Computed values

[r²SCAN] antiperovskite Sc3InC (Pm-3m): net magnetic moment = 0.00 μB per formula unit
[r²SCAN] La4GdS4Cl (C2/m): net magnetic moment = 0.00 μB per formula unit
[BEEF-vdW] Fe5As (Cmmm): net magnetic moment = 10.29 μB per formula unit
[r2SCAN+rVV10] YPt3Ge (P4mm): net magnetic moment = 0.00 μB per formula unit